DFT results

Ti₂Pt₆B (space group Fm3̄m, No. 225) | PBEsol+DMFT | electronic heat capacity coefficient γ: 55.044 mJ/(mol K²)
V₆AuSn (space group Pm3̄, No. 200) | DFT-r2SCAN | energy above hull: 19 meV/atom | cohesive energy: 4.45 eV/atom | states at Fermi level: 1.06 per eV per atom | unenhanced Sommerfeld coefficient: 19.92 mJ/(mol K²) | density: 8.48 g/cm³ | formation energy with spin-orbit coupling: -0.133 eV/atom
cubic Na₂S | PET-OMAD-S (machine-learned potential) | lowest optical phonon at the zone centre (negative if imaginary): 185.7 cm⁻¹ | mean linear thermal expansion coefficient at 300 K: 32.64 10⁻⁶/K | mean Grüneisen parameter at 300 K: 1.633 | heat capacity at constant pressure at 300 K: 74.10 J/(mol K) | entropy at 298.15 K: 97.80 J/(mol K); vs expt.: heat capacity 83 J/(mol K), standard entropy 23.4 cal/(mol K) (298 K)
CrCo₃ (space group Pm3̄m, No. 221) | PBEsol+DMFT | electronic heat capacity coefficient γ: 33.732 mJ/(mol K²)
NiOsAl₄B₄ (space group P4/m, No. 83) | PBEsol+DMFT | electronic heat capacity coefficient γ: 4.68 mJ/(mol K²)
Y3Sc5 (space group Pmm2) | DFT-r2SCAN | energy above hull: 43 meV/atom | cohesive energy: 4.02 eV/atom | states at Fermi level: 0.93 per eV per atom | unenhanced Sommerfeld coefficient: 17.60 mJ/(mol K²) | density: 3.63 g/cm³
CuPt₂RhO₆ (space group Cmmm, No. 65) | DFT-r2SCAN | isochoric heat capacity (50 K): 28 J/(mol K) | isochoric heat capacity (100 K): 76 J/(mol K) | isochoric heat capacity (200 K): 145 J/(mol K) | isochoric heat capacity (298 K): 185 J/(mol K) | isochoric heat capacity (600 K): 229 J/(mol K) | isochoric heat capacity (1000 K): 242 J/(mol K)
CoNi3Te8 (space group R-3) | PBEsol+DMFT | electronic heat capacity coefficient γ: 24.66 mJ/(mol K²)